Sc3PdN [Pm-3m]; DFT (r2SCAN); net magnetic moment μ: 0.3 μB per atom
glassy Si25.5La9.4O65.1; r2SCAN+rVV10 (remark: a learned potential made the glass); ion-clamped dielectric constant: 2.74; static permittivity ε_s: 8.82